* Ti3Be on amorphous Al2O3: r2SCAN (remark: a learned potential made the glass) Φm,vac (separated metal slab) 3.569 eV, unrelaxed work of adhesion 3.977 J m-2